crystal & space group & method & result \\
\hline
monoclinic ZrTi2PdSi4 & Pm & PET-OMAD-S (machine-learned potential) & volume of the conventional unit cell (8 atoms) 121.6 Å³ \\
Li6Zn5O8 & F222 & r²SCAN & conventional cell volume (76 atoms) 773.7 Å³; volume per atom 10.18 Å³ \\